With r²SCAN+rVV10, we obtain for Pt(111) on Ga2O3(01−12) (corundum structure) (remark: this method failed a lab check: a work of adhesion's change between two substrates) a work of separation of 1.62 J/m², a work of adhesion (at most twice the metal's surface energy) of 1.62 J/m² and a contact angle of 103 degrees.
Calculations on a tungsten disilicide (101)/trinickel silicide (111) junction with r²SCAN+rVV10 yield a work of separation of 3.92 J/m², a shortest distance across of 2.14 Å and a contact potential of 0.01 eV.
Calculations on Fm-3m LaSb(100) on Fm-3m ZrN(100) with r²SCAN+rVV10 yield a work of separation of 1.37 J/m², a shortest distance across of 2.84 Å and a contact potential of 1.69 eV.
Calculations on a hafnium (0001)/vanadium pentoxide (001) junction with r²SCAN+rVV10 (remark: this method failed a lab check: work of separation) yield a work of separation of 5.15 J/m².
With r²SCAN+rVV10, we obtain for a HoRh (110)/Mg₂NF (101) junction (remark: this method failed a lab check: work of separation) a work of separation of 1.15 J/m².
Calculations on a potassium azide (100)/scandium phosphate (100) junction with r²SCAN+rVV10 yield a work of separation of 1.07 J/m², a shortest distance across of 2.30 Å and an interface dipole of -1.40 eV.
Calculations on Al(111) on ZrO2(001) (baddeleyite structure) with r²SCAN+rVV10 (remark: this method failed its lab check) yield a work of separation of 1.21 J/m², a work of adhesion (at most twice the metal's surface energy) of 1.21 J/m² and a contact angle of 80 degrees.
With r²SCAN+rVV10, we obtain for Pm-3m Sr3BiN(110) on C2/m As2Te3(001) a work of separation of 1.24 J/m², a shortest distance across of 1.78 Å and an interface dipole of -2.61 eV.
Calculations on Fm-3m BaF2(110) on Imma MgB7(011) with r²SCAN+rVV10 yield a work of separation of 0.935 J/m², a shortest distance across of 1.90 Å and an interface dipole of -1.83 eV.
With r²SCAN+rVV10, we obtain for a c-BN (100)/Rb₂HgO₂ (001) junction a work of separation of 0.71 J/m², a shortest distance across of 1.40 Å and an interface dipole of 3.32 eV.
With r²SCAN+rVV10, we obtain for Fm-3m TaC(100) on I4/mcm Cr5B3(112) a work of separation of 3.74 J/m², a shortest distance across of 1.66 Å and a contact potential of -1.37 eV.
Calculations on a cadmium metaarsenate (10-10)/indium monoselenide (0001) (P-6m2) junction with r²SCAN+rVV10 yield a work of separation of 0.273 J/m², a shortest distance across of 3.19 Å and an interface dipole of 0.555 eV.